{"formula": "chalcopyrite zinc silicon diphosphide", "sg": "I-42d", "xc": "PBEsol, with HSE06's band energies", "acoustic-phonon contribution to the hole resistivity, to the nearest 5% [%]": 10, "momentum scattering time of holes [fs]": 110, "hole mobility parallel to the c axis of a uniaxial crystal [cm² V⁻¹ s⁻¹]": 440, "full-matrix-element hole mobility along the axis where it is largest [cm² V⁻¹ s⁻¹]": 440, "thermopower magnitude at a hole density of 10¹⁸ cm⁻³ from the same model [uV/K]": 370, "valence-band DOS mass m*_DOS based on HSE06 band energies [m₀]": 0.50}
{"formula": "calcium manganese zinc phosphide CaMnZnP₂", "sg": "P2/m", "xc": "r2SCAN meta-GGA", "spin-spiral stabilization energy relative to the most stable collinear configuration [meV per magnetic atom]": 0.0, "fraction of the spin-twist energy cost canceled by competing exchange interactions [%]": 10, "angular deviation δθ from collinearity for the nearest twisted spin pair in the magnetic spiral [deg]": 0.00, "turn angle per unit length of the magnetic spiral [° per nm]": 0}
{"formula": "sodium calcium bromide Na₂CaBr₄", "sg": "I4/mmm", "xc": "rMS-RPBEl", "hole effective mass (harmonic mean over directions) [m₀]": 2.049}
{"formula": "zircon-type yttrium orthoarsenate", "case": "electrons", "xc": "r2SCAN + SOC", "peak thermoelectric power factor per relaxation time at 300 K [×10¹⁰ W/(m K² s)]": 2.9, "peak thermoelectric power factor per relaxation time at 600 K [×10¹⁰ W/(m K² s)]": 7.8, "peak thermoelectric power factor per relaxation time at 900 K [×10¹⁰ W/(m K² s)]": 16}
{"formula": "intermetallic TaNbRu₄Pt₂", "sg": "I4/mmm", "xc": "r2SCAN meta-GGA", "lowest optical-branch frequency at the BZ center (negative for an imaginary mode) [cm⁻¹]": 80.57}
{"formula": "intermetallic Mg₄Au₅Cu", "sg": "P4/mmm", "case": "point defect Mn_Mg (14-fold site), 25% Mn", "xc": "WC", "DOS within ~0.4 eV of EF [states/eV per atom]": 0.336, "spin polarisation of the electronic states near the Fermi level [%]": -12.46, "total spin magnetic moment of the cell [Bohr magnetons]": 4.147, "maximum atom-resolved spin moment [Bohr magnetons]": 3.954}
{"formula": "(C6H16O3N2)Cl2·H2O", "sg": "P1", "xc": "the RPA on formation and cohesion (on r2SCAN's orbitals)", "RPA atomization energy per atom [eV per atom]": 3.84, "formation energy in the random phase approximation [eV per atom]": -0.53}
{"formula": "SnZrSe₃Te", "sg": "Pm", "xc": "MACE-MPA-0 (machine-learned potential)", "remark": "doubtful: it includes the strain energy of another functional's geometry", "E_form [eV per atom]": -0.72}